First-principles data

At the PBEsol+DMFT level, Ti2Cu3 (space group P4/nmm) (+3.38% shear strain between [100] and [001]) shows a γ of 12.110 mJ/(mol K²).
At the PBEsol+DMFT level, CoPt5 (space group P4/mmm, tetragonal) shows a γ of 64.68 mJ/(mol K²).